When Hf6Si2BC (space group C2/m) is calculated with PET-OMat-S (machine-learned potential), the unit cell volume is 337.5 Å³ and the number of atoms in the cell is 20. When delafossite CuScO2 (space group R-3m) is calculated with hybrid DFT (HSE06), the unit cell volume (hexagonal axes) is 154.5 Å³ and the number of atoms in the cell is 12.